Simulation summary

| formula | symmetry | case | method | result | experiment |
|---|---|---|---|---|---|
| Sr2Zn2In | Cmmm | - | r2SCAN | distance to the convex hull 27 meV per atom; E_coh per atom 2.13 eV/atom; electronic density of states at the Fermi level N(EF) 0.49 per eV per atom; Sommerfeld parameter γ from the bare DOS at EF 5.80 mJ/(mol K²); crystal density 4.97 g/cm³ | - |
| tetragonal ScCoSn4 | I4/mcm | - | r2SCAN | distance to the convex hull 115 meV per atom; E_coh per atom 3.76 eV/atom; electronic density of states at the Fermi level N(EF) 0.41 per eV per atom; Sommerfeld parameter γ from the bare DOS at EF 5.82 mJ/(mol K²); crystal density 7.36 g/cm³; SOC-corrected formation energy -0.123 eV/atom | - |
| tetragonal Ga4AsSb3 | P-4m2 | - | PBEsol | minimum optical phonon frequency ω_min at the Γ point (imaginary modes negative) 47.45 cm-1; average linear thermal expansion coefficient at room temperature 6.753 ×10⁻⁶ K⁻¹; overall Grueneisen parameter (T = 300 K) 0.765; heat capacity at constant pressure (300 K) 190.48 J/(mol K); S_298.15 299.92 J/(mol K) | - |
| Nb2GaC MAX phase | P63/mmc | - | r2SCAN | distance to the convex hull 0.0 meV per atom; E_coh per atom 6.43 eV/atom; electronic density of states at the Fermi level N(EF) 0.43 per eV per atom; Sommerfeld parameter γ from the bare DOS at EF 4.08 mJ/(mol K²); crystal density 7.69 g/cm³ | density = 7.73 g/cm³ |
| monoclinic BaSr5S6 | C2/m | - | r2SCAN+rVV10 | CV at 50 K 90 J/(mol K); CV at 100 K 198 J/(mol K); CV at 200 K 266 J/(mol K); CV at 298 K 283 J/(mol K); CV at 600 K 295 J/(mol K); CV at 1000 K 298 J/(mol K) | - |
| monoclinic Ca2Pd3Sn2 | C2/m | - | r2SCAN | distance to the convex hull 77 meV per atom; E_coh per atom 4.01 eV/atom; electronic density of states at the Fermi level N(EF) 0.36 per eV per atom; Sommerfeld parameter γ from the bare DOS at EF 6.02 mJ/(mol K²); crystal density 6.90 g/cm³; SOC-corrected formation energy -0.718 eV/atom | - |
| tetragonal SrCoZnGa2 | P4/mmm | - | PBEsol+DMFT | electronic heat capacity coefficient 11.660 mJ/(mol K²) | - |
| CsCl-type InLa | - | - | PBEsol | average linear thermal expansion coefficient at room temperature 11.97 ×10⁻⁶ K⁻¹; overall Grueneisen parameter (T = 300 K) 1.394; heat capacity at constant pressure (300 K) 50.66 J/(mol K); S_298.15 99.30 J/(mol K) | - |
| tetragonal Ca2PdGa12 | P4/mmm | - | r2SCAN | distance to the convex hull 4 meV per atom; E_coh per atom 3.20 eV/atom; electronic density of states at the Fermi level N(EF) 0.25 per eV per atom; Sommerfeld parameter γ from the bare DOS at EF 8.7 mJ/(mol K²); crystal density 5.88 g/cm³ | - |
| hexagonal ZrNi2Ge | P63/mmc | - | PBEsol+DMFT | electronic heat capacity coefficient 9.540 mJ/(mol K²) | - |
| tetragonal Hf3VRh2 | P4/mmm | - | r2SCAN | distance to the convex hull 14 meV per atom; E_coh per atom 6.41 eV/atom; electronic density of states at the Fermi level N(EF) 0.68 per eV per atom; Sommerfeld parameter γ from the bare DOS at EF 9.60 mJ/(mol K²); crystal density 12.52 g/cm³; SOC-corrected formation energy -0.648 eV/atom | - |
| monoclinic V2FeCo3 | C2 | +1.5% biaxial strain in the (001) plane | PBEsol+DMFT | electronic heat capacity coefficient 52.818 mJ/(mol K²) | - |